DFT results

Ba2NiUO6 [Fm-3m, no. 225] / r²SCAN+U / total magnetization per formula unit 2.0 μ_B
Zr2CoSi2 [C2/m, no. 12] / GGA-PBE / total spin moment per formula unit 0.00 μB